Calculated properties

1. trigonal Rb₃LaSb₂O₆ (P3̄m1): r²SCAN+rVV10 density 4.85 g/cm3, energy relative to the most stable decomposition products -53 meV atom⁻¹, E_coh 4.63 eV atom⁻¹
2. rhombohedral Cu₆RhF₁₂ (R3̄): DFT (r2SCAN) volume magnetization μ_0M 0.16 T, spin polarisation at the Fermi level -100 %
3. Mn3SnGe2 (P6/mmm): DFT (r2SCAN) total DOS at the Fermi energy calculated with SOC 0.44 per eV per atom
4. Ce(AsO4)F (Pnma): r²SCAN with spin–orbit coupling magnitude of the valence-band spin splitting 0.00 meV, valence-band spin-splitting coefficient α 0.00 eV Å, spin splitting Δ_CB 0.00 meV, spin-splitting coefficient α_CB 0.00 eV Å